DFT results

When Cu3MoO3F3 in R3, #146 is calculated with r2SCAN, the Raman shift Δν̃ of the most intense peak is 746 cm^-1, the strongest Raman peak area as % of total spectral area is 53, the Raman scattering efficiency of the most intense mode is 61000 ×10⁻⁹ per cm per sr, the total Raman efficiency S_tot is 110000 ×10⁻⁹ per cm per sr and the mean optical dielectric constant is 9.33.
We ran r2SCAN on Ag2ZnSiSe4 in I-4, #82 and found that its Raman shift Δν̃ of the most intense peak is 221 cm^-1, its strongest Raman peak area as % of total spectral area is 34, its Raman scattering efficiency of the most intense mode is 1900 ×10⁻⁹ per cm per sr, its total Raman efficiency S_tot is 5400 ×10⁻⁹ per cm per sr and its mean optical dielectric constant is 7.05.
When MgTa2O6 (magnesium tantalate) in Pbcn, #60 is calculated with r2SCAN, the Raman shift Δν̃ of the most intense peak is 910 cm^-1, the strongest Raman peak area as % of total spectral area is 29, the Raman scattering efficiency of the most intense mode is 220 ×10⁻⁹ per cm per sr, the total Raman efficiency S_tot is 760 ×10⁻⁹ per cm per sr and the mean optical dielectric constant is 4.19.
We ran r2SCAN+rVV10 and r2SCAN on LiBaAs in P-6m2, #187 and found that its Raman shift Δν̃ of the most intense peak is 360 cm^-1, its strongest Raman peak area as % of total spectral area is 75, its Raman scattering efficiency of the most intense mode is 880 ×10⁻⁹ per cm per sr, its total Raman efficiency S_tot is 1200 ×10⁻⁹ per cm per sr and its mean optical dielectric constant is 8.09.
We ran r2SCAN on Gd2S3-type yttria and found that its Raman shift Δν̃ of the most intense peak is 368 cm^-1, its strongest Raman peak area as % of total spectral area is 21, its Raman scattering efficiency of the most intense mode is 53 ×10⁻⁹ per cm per sr, its total Raman efficiency S_tot is 260 ×10⁻⁹ per cm per sr and its mean optical dielectric constant is 4.39. When Y2O3 (Ia-3) is measured, the electronic permittivity is 3.64.
We ran r2SCAN on CaZn7O8 in P3m1, #156 and found that its Raman shift Δν̃ of the most intense peak is 532 cm^-1, its strongest Raman peak area as % of total spectral area is 15, its Raman scattering efficiency of the most intense mode is 19 ×10⁻⁹ per cm per sr, its total Raman efficiency S_tot is 130 ×10⁻⁹ per cm per sr and its mean optical dielectric constant is 4.16.
We ran r2SCAN+rVV10 and r2SCAN on AsS2 in C2 and found that its Raman shift Δν̃ of the most intense peak is 161 cm^-1, its strongest Raman peak area as % of total spectral area is 21, its Raman scattering efficiency of the most intense mode is 3900 ×10⁻⁹ per cm per sr, its total Raman efficiency S_tot is 19000 ×10⁻⁹ per cm per sr and its mean optical dielectric constant is 7.21.
When spinel magnesium orthogermanate is calculated with r2SCAN, the Raman shift Δν̃ of the most intense peak is 771 cm^-1, the strongest Raman peak area as % of total spectral area is 62, the Raman scattering efficiency of the most intense mode is 97 ×10⁻⁹ per cm per sr, the total Raman efficiency S_tot is 160 ×10⁻⁹ per cm per sr and the mean optical dielectric constant is 3.17.
When pyrochlore neodymium stannate is calculated with r2SCAN, the Raman shift Δν̃ of the most intense peak is 309 cm^-1 and the mean optical dielectric constant is 4.16.
We ran r2SCAN on Nb12MoO33 in P1, #1 and found that its Raman shift Δν̃ of the most intense peak is 575 cm^-1, its strongest Raman peak area as % of total spectral area is 15, its Raman scattering efficiency of the most intense mode is 830 ×10⁻⁹ per cm per sr, its total Raman efficiency S_tot is 5700 ×10⁻⁹ per cm per sr and its mean optical dielectric constant is 5.12.
We ran r2SCAN+rVV10 and r2SCAN on CsErZnSe3 in Cmcm, #63 and found that its Raman shift Δν̃ of the most intense peak is 199 cm^-1, its strongest Raman peak area as % of total spectral area is 24, its Raman scattering efficiency of the most intense mode is 170 ×10⁻⁹ per cm per sr, its total Raman efficiency S_tot is 720 ×10⁻⁹ per cm per sr and its mean optical dielectric constant is 5.06.
We ran r2SCAN on PbZrO3 in Cm and found that its Raman shift Δν̃ of the most intense peak is 112 cm^-1, its strongest Raman peak area as % of total spectral area is 13, its Raman scattering efficiency of the most intense mode is 170 ×10⁻⁹ per cm per sr, its total Raman efficiency S_tot is 1300 ×10⁻⁹ per cm per sr and its mean optical dielectric constant is 5.51. When PbZrO3 (Pbam) is measured, the electronic permittivity is 4.8.
We ran r2SCAN on La4Cu4O4SeS3 in P4mm, #99 and found that its Raman shift Δν̃ of the most intense peak is 74 cm^-1, its strongest Raman peak area as % of total spectral area is 31, its Raman scattering efficiency of the most intense mode is 890 ×10⁻⁹ per cm per sr, its total Raman efficiency S_tot is 2900 ×10⁻⁹ per cm per sr and its mean optical dielectric constant is 6.77.
We ran r2SCAN on LaY3O6 in Ia-3, #206 and found that its Raman shift Δν̃ of the most intense peak is 360 cm^-1, its strongest Raman peak area as % of total spectral area is 64, its Raman scattering efficiency of the most intense mode is 170 ×10⁻⁹ per cm per sr, its total Raman efficiency S_tot is 270 ×10⁻⁹ per cm per sr and its mean optical dielectric constant is 3.83.
When Ba2ZnSi2O7 in C2/c, #15 is calculated with r2SCAN, the Raman shift Δν̃ of the most intense peak is 893 cm^-1, the strongest Raman peak area as % of total spectral area is 19, the Raman scattering efficiency of the most intense mode is 26 ×10⁻⁹ per cm per sr, the total Raman efficiency S_tot is 140 ×10⁻⁹ per cm per sr and the mean optical dielectric constant is 2.99.
When Heusler Co2MnGe is calculated with r2SCAN, the Raman shift Δν̃ of the most intense peak is 250 cm^-1.
When Ruddlesden-Popper Ba4Zr3S10 in I4/mmm, #139 is calculated with r2SCAN+rVV10 and r2SCAN, the Raman shift Δν̃ of the most intense peak is 351 cm^-1, the strongest Raman peak area as % of total spectral area is 47, the Raman scattering efficiency of the most intense mode is 1100 ×10⁻⁹ per cm per sr, the total Raman efficiency S_tot is 2300 ×10⁻⁹ per cm per sr and the mean optical dielectric constant is 7.40.
We ran r2SCAN on marcasite-type iron diselenide in Pnnm, #58 and found that its Raman shift Δν̃ of the most intense peak is 194 cm^-1, its strongest Raman peak area as % of total spectral area is 84, its Raman scattering efficiency of the most intense mode is 41000 ×10⁻⁹ per cm per sr, its total Raman efficiency S_tot is 49000 ×10⁻⁹ per cm per sr and its mean optical dielectric constant is 18.06.
We ran r2SCAN on La3InO6 in Cmc21 and found that its Raman shift Δν̃ of the most intense peak is 448 cm^-1, its strongest Raman peak area as % of total spectral area is 9, its Raman scattering efficiency of the most intense mode is 65 ×10⁻⁹ per cm per sr, its total Raman efficiency S_tot is 750 ×10⁻⁹ per cm per sr and its mean optical dielectric constant is 4.21.
When CsCa(CO3)F in P-62m, #189 is calculated with r2SCAN, the Raman shift Δν̃ of the most intense peak is 155 cm^-1, the strongest Raman peak area as % of total spectral area is 30, the Raman scattering efficiency of the most intense mode is 27 ×10⁻⁹ per cm per sr, the total Raman efficiency S_tot is 90 ×10⁻⁹ per cm per sr and the mean optical dielectric constant is 2.50.
We ran r2SCAN on CaTeO4 (calcium tellurate) in Pbcn, #60 and found that its Raman shift Δν̃ of the most intense peak is 791 cm^-1, its strongest Raman peak area as % of total spectral area is 36, its Raman scattering efficiency of the most intense mode is 220 ×10⁻⁹ per cm per sr, its total Raman efficiency S_tot is 610 ×10⁻⁹ per cm per sr and its mean optical dielectric constant is 3.26.
When ordered Hg0.25Zn0.75Te in Pmn21, #31 is calculated with r2SCAN+rVV10 and r2SCAN, the Raman shift Δν̃ of the most intense peak is 127 cm^-1, the strongest Raman peak area as % of total spectral area is 28, the Raman scattering efficiency of the most intense mode is 610 ×10⁻⁹ per cm per sr, the total Raman efficiency S_tot is 2200 ×10⁻⁹ per cm per sr and the mean optical dielectric constant is 8.55.
When LaGa2 in P6/mmm, #191 is calculated with r2SCAN, the Raman shift Δν̃ of the most intense peak is 247 cm^-1.
When ZnPtF6 in R-3, #148 is calculated with r2SCAN, the Raman shift Δν̃ of the most intense peak is 618 cm^-1, the strongest Raman peak area as % of total spectral area is 50, the Raman scattering efficiency of the most intense mode is 630 ×10⁻⁹ per cm per sr, the total Raman efficiency S_tot is 1200 ×10⁻⁹ per cm per sr and the mean optical dielectric constant is 3.02.
When Na4Al3Si3O12Cl in P-43n, #218 is calculated with r2SCAN, the Raman shift Δν̃ of the most intense peak is 469 cm^-1, the strongest Raman peak area as % of total spectral area is 52, the Raman scattering efficiency of the most intense mode is 15 ×10⁻⁹ per cm per sr, the total Raman efficiency S_tot is 30 ×10⁻⁹ per cm per sr and the mean optical dielectric constant is 2.21.
We ran r2SCAN on ZnInPS in R3m and found that its Raman shift Δν̃ of the most intense peak is 181 cm^-1, its strongest Raman peak area as % of total spectral area is 34, its Raman scattering efficiency of the most intense mode is 610 ×10⁻⁹ per cm per sr, its total Raman efficiency S_tot is 1800 ×10⁻⁹ per cm per sr and its mean optical dielectric constant is 7.30.
We ran r2SCAN on HgB4O7 (mercury tetraborate) in Pmn21, #31 and found that its Raman shift Δν̃ of the most intense peak is 57 cm^-1, its strongest Raman peak area as % of total spectral area is 13, its Raman scattering efficiency of the most intense mode is 130 ×10⁻⁹ per cm per sr, its total Raman efficiency S_tot is 990 ×10⁻⁹ per cm per sr and its mean optical dielectric constant is 3.98.
When kurgantaite (SrCaB5O9Cl·H2O) is calculated with r2SCAN, the Raman shift Δν̃ of the most intense peak is 3490 cm^-1, the strongest Raman peak area as % of total spectral area is 20, the Raman scattering efficiency of the most intense mode is 21 ×10⁻⁹ per cm per sr, the total Raman efficiency S_tot is 110 ×10⁻⁹ per cm per sr and the mean optical dielectric constant is 2.76.
When wurtz-stannite Li2CdSnS4 is calculated with r2SCAN, the Raman shift Δν̃ of the most intense peak is 333 cm^-1, the strongest Raman peak area as % of total spectral area is 19, the Raman scattering efficiency of the most intense mode is 380 ×10⁻⁹ per cm per sr, the total Raman efficiency S_tot is 2000 ×10⁻⁹ per cm per sr and the mean optical dielectric constant is 4.58.
When Ga3AlP4 in I-42m is calculated with r2SCAN, the Raman shift Δν̃ of the most intense peak is 353 cm^-1, the strongest Raman peak area as % of total spectral area is 45, the Raman scattering efficiency of the most intense mode is 320 ×10⁻⁹ per cm per sr, the total Raman efficiency S_tot is 720 ×10⁻⁹ per cm per sr and the mean optical dielectric constant is 8.82.
When Be2SnSiAs4 in I-4 is calculated with r2SCAN, the Raman shift Δν̃ of the most intense peak is 199 cm^-1, the strongest Raman peak area as % of total spectral area is 39, the Raman scattering efficiency of the most intense mode is 9600 ×10⁻⁹ per cm per sr, the total Raman efficiency S_tot is 24000 ×10⁻⁹ per cm per sr and the mean optical dielectric constant is 10.59.
We ran r2SCAN+rVV10 and r2SCAN on Zn2GeTe4 in I-42m and found that its Raman shift Δν̃ of the most intense peak is 142 cm^-1, its strongest Raman peak area as % of total spectral area is 37, its Raman scattering efficiency of the most intense mode is 19000 ×10⁻⁹ per cm per sr, its total Raman efficiency S_tot is 50000 ×10⁻⁹ per cm per sr and its mean optical dielectric constant is 9.55.